Simulation summary

Q: What does r2SCAN give for Ag2ScF5 (space group Pnma)?
A: The EFG tensor eigenvalue V<sub>zz</sub> for Ag is -3.21 ×10²¹ V/m², the asymmetry parameter η of the Ag EFG tensor is 0.85, the EFG tensor eigenvalue V<sub>zz</sub> for Sc is -2.29 ×10²¹ V/m², the asymmetry parameter η of the Sc EFG tensor is 0.25, the absolute value of the nuclear quadrupole coupling constant of scandium is 12.2 MHz and the frequency of the uppermost Sc NQR line is 2.60 MHz.

Task: estimate the MGGAC result for HfNbC2 (space group R-3m) (+3% biaxial strain in the (11-20) plane) (remark: doubtful: the average over energy may be far from the value at the Fermi level itself, and can even change the other way).
Answer: average DOS within approximately ±0.2 eV of the Fermi level 0.318 states/eV per atom

Q: What does LMBJ give for Cd2SnGeP2Sb2 (space group C2)?
A: The directionally averaged hole effective mass (harmonic mean) is 0.109 m_e.

Q: What does r2SCAN give for Ni<sub>2</sub>Ir intermetallic (space group Immm, #71)?
A: The Re(ε) at 633 nm is -15 and the imaginary permittivity ε″ at 633 nm is 30.

Task: estimate the PET-MAD-S 1.6 (machine-learned potential) result for Ti<sub>3</sub>Te (titanium telluride) (space group Pm-3n, #223).
Answer: bulk modulus 119 GPa

Q: What does DD-r2SCANH give for Bi1 F1 O2 Pb1 (space group P2<sub>1</sub>/m, #11) (+1.5% strain applied along the [001] axis)?
A: The theoretical minimum vertical band gap is 4.199 eV.

Task: estimate the r2SCAN+rVV10 result for amorphous Al63Hf20Mg11Si6 oxynitride with 8% N (remark: a learned potential made the glass).
Answer: density (d) 4.786 g/cm^3, E-modulus 152.415 GPa, mean cation coordination number 4.866, average bond length 1.910 Å and formation energy per atom (E<sub>form</sub>) -3.128 eV/atom

Task: estimate the r2SCAN shifted to the HSE06 gap result for yttrium metaborate (YB<sub>3</sub>O<sub>6</sub>) (space group Pca2<sub>1</sub>, #29).
Answer: refractive index along the a axis at 589 nm 1.80, b-axis refractive index at 589 nm 1.79 and refractive index for 589 nm light polarised parallel to the c-axis 1.81

Task: estimate the r2SCAN result for Y<sub>5</sub>TiAs<sub>6</sub> (yttrium titanium arsenide) (space group C2/m, #12).
Answer: absorption cross section per particle volume (C<sub>abs</sub>/V) for a small sphere immersed in water, 400 to 700 nm 13 μm²/μm³ and absorption cross section per particle volume (C<sub>abs</sub>/V) for a small sphere immersed in water, 700 to 1350 nm 5.2 μm²/μm³

Q: What does MACE-MPA-0 (machine-learned potential) give for CrPd<sub>8</sub> intermetallic (space group I4/mmm, #139)?
A: The bulk modulus is 145 GPa.

Task: estimate the r2SCAN result for As1 Co3 Te4 (space group I-42m, #121) (remark: doubtful: the run may have ended in a false, metastable or unconverged electronic or spin state).
Answer: volume 28 A^3/atom

Task: estimate the r2SCAN+U result for Rb<sub>3</sub>Ag<sub>2</sub>PuCl<sub>9</sub> (rubidium silver plutonium chloride) (space group C2/m, #12).
Answer: Ag–Cl nearest-neighbor distance 2.56 Å, Pu–Cl nearest-neighbor distance 2.64 Å and Rb–Cl nearest-neighbor distance 3.34 Å